Calculated properties

Formula  Space group  Theory  Result
PZT 50/50  Pm  r²SCAN  volume of the conventional unit cell 549.2 Å³; number of atoms in the cell 40
Mn2SiW  Fm-3m  r²SCAN  unit cell volume (Z = 4) 190.1 Å³; volume per atom 11.88 Å³